DFT results

| compound | space group | functional | result |
|---|---|---|---|
| Cr3Si-type Mo3Si | - | hybrid DFT (HSE06) | cell volume 114.7 Å³; number of formula units Z 2 |
| PbSnO3 | R-3, No. 148 | DFT (PBEsol) | cell volume V (hexagonal axes, Z = 6) 499.6 Å³; volume per atom 16.65 Å³ |
| spinel MgGa2O4 | Fd-3m, No. 227 | DFT (PBE) | unit-cell volume 604.8 Å³; number of formula units Z 8 |
| Hg2SnSiP4 | I-4 | PET-OMat-S (machine-learned potential) | cell volume 383.5 Å³; number of atoms in the cell 16 |
| SnSi3C2Ge2 | Cm, No. 8 | DFT (r2SCAN) | conventional cell volume (16 atoms) 257.0 Å³ |
| Y24Al7MoO48 | P1, No. 1 | DFT (r2SCAN) | unit-cell volume (80 atoms) 1051 Å³ |
| Pt4GeSi3 | Pm, No. 6 | DFT (PBE) | conventional cell volume 126.0 Å³; number of formula units Z 1 |
| HfZr2S6 | P-31m | r²SCAN+D3(BJ) | unit-cell volume (Z = 1) 202.7 Å³ |
| tetragonal PtO | - | PET-MAD-S 1.6+D3(BJ) (machine-learned potential) | volume of the unit cell (Z = 2) 50.46 Å³; volume per atom 12.62 Å³ |
| InCuS2 | P3m1, No. 156 | DFT (PBEsol) | cell volume (Z = 1) 75.49 Å³ |
| TaPtGe | P21/m, No. 11 | DFT (r2SCAN) | unit cell volume (Z = 2) 97.08 Å³; volume per atom 16.18 Å³ |
| Ge2V2Te5 | P-3m1, No. 164 | PET-OMat-S (machine-learned potential) | conventional cell volume (Z = 1) 240.8 Å³ |